Computed values

MgTi3Ir4 (space group R-3m)
functional: r2SCAN
volume: 15 Å³/atom

Ni5CuZn4 (space group P4/mmm)
functional: r2SCAN
volume: 11 Å³/atom